Within r²SCAN, LiYCu2P2 [P-3m1, No. 164] is found to have a plasma frequency along the a axis of 1.8 eV and a c-axis plasma frequency of 1.9 eV.
cubic silicon diphosphide was studied in r²SCAN, where its plasma energy ħω_p equals 2.8 eV, its rms electron speed at EF equals 0.62 ×10⁶ m/s, its total DOS at the Fermi level (both spins) equals 0.12 per eV per atom, its electron-phonon coupling strength equals 0.16, its electron-phonon coupling parameter for transport equals 0.17 and its phonon energy at which the cumulative transport electron-phonon coupling reaches half its total equals 34 meV.